DFT (r2SCAN) run on Zr3NiSi2 in No. 62 finished: Ni-site Vzz = 2.89 ×10²¹ V/m², EFG asymmetry parameter η at the Ni site = 0.07, Ni NQCC (absolute value) = 11.3 MHz, highest-frequency Ni NQR line = 5.66 MHz